DFT results

r2SCAN gives a self-trapped hole (STH) in chalcopyrite MgSiAs2 (remark: no self-trapped carrier was found) a polaron self-trapping energy of 0.00 eV.
r2SCAN predicts that a self-trapped hole (STH) in BeSnAsP in I212121, No. 24 (remark: no self-trapped carrier was found) has a polaron self-trapping energy of 0.00 eV.
r2SCAN+rVV10 gives electron self-trapping in ordered In0.5Al0.5As in R3m, No. 160 (remark: no self-trapped carrier was found) a polaron self-trapping energy of 0.00 eV.
r2SCAN predicts that a self-trapped hole (STH) in CaIr2P2 in P3221, No. 154 (remark: no self-trapped carrier was found) has a polaron self-trapping energy of 0.00 eV.
r2SCAN+rVV10 predicts that a self-trapped hole (STH) in Sr2MgSb2 in Cmc21, No. 36 (remark: no self-trapped carrier was found) has a polaron self-trapping energy of 0.00 eV.
r2SCAN gives electron self-trapping in HgP2 in Pna21, No. 33 (remark: no self-trapped carrier was found) a polaron self-trapping energy of 0.00 eV.
r2SCAN+rVV10 gives a self-trapped hole (STH) in K3Na2SnP3 in Cmce, No. 64 a polaron self-trapping energy of 0.09 eV, a level energy relative to the VBM (E − E_VBM) of 0.38 eV and a lattice distortion energy of 0.29 eV.
r2SCAN predicts that electron self-trapping in anticotunnite Li2O has a polaron self-trapping energy of 0.82 eV, an energy level below the conduction band minimum of 3.01 eV and a lattice distortion energy of 2.19 eV.
r2SCAN gives a self-trapped hole (STH) in fischesserite (Ag3AuSe2) (remark: no self-trapped carrier was found) a polaron self-trapping energy of 0.00 eV.
r2SCAN+rVV10 gives electron self-trapping in InSiSe3 in P-31m, No. 162 (remark: no self-trapped carrier was found) a polaron self-trapping energy of 0.00 eV.
r2SCAN+rVV10 gives electron self-trapping in CaB5O8(OH)·H2O in P21/c, No. 14 a polaron self-trapping energy of 1.14 eV, an energy level below the conduction band minimum of 4.84 eV and a lattice distortion energy of 3.70 eV.
r2SCAN gives a self-trapped hole (STH) in Cu2Al2TeSe3 in C2, No. 5 (remark: no self-trapped carrier was found) a polaron self-trapping energy of 0.00 eV.
r2SCAN predicts that electron self-trapping in Ag3P11 in Cm, No. 8 (remark: no self-trapped carrier was found) has a polaron self-trapping energy of 0.00 eV.
r2SCAN predicts that electron self-trapping in Y3GaS6 in Cmc21, No. 36 (remark: no self-trapped carrier was found) has a polaron self-trapping energy of 0.00 eV.
r2SCAN gives electron self-trapping in BaW2TeO9 in P21, No. 4 a polaron self-trapping energy of 0.67 eV, an energy level below the conduction band minimum of 1.51 eV, a lattice distortion energy of 0.84 eV and a barrier height for site-to-site hopping of 0.26 eV.
r2SCAN predicts that electron self-trapping in cubic AlN in F-43m, No. 216 (remark: no self-trapped carrier was found) has a polaron self-trapping energy of 0.00 eV.